Simulation summary

Task: estimate the r²SCAN result for YScCo2Ge2 (P-3m1).
Answer: interband imaginary permittivity ε″ at 0.5 eV 26, interband imaginary permittivity ε″ at 0.75 eV 22, interband imaginary permittivity ε″ at 1 eV 19, interband imaginary permittivity ε″ at 1.25 eV 16, interband imaginary permittivity ε″ at 1.5 eV 16 and interband imaginary permittivity ε″ at 2 eV 14